r²SCAN+rVV10 gives La8GeSe4S3 in R-3m an electronic DOS at the Fermi energy of 0.47 per eV per atom.
r²SCAN gives SrTiP2O8 in C2/c (remark: doubtful) an effective mass of electrons of 3.04 m₀.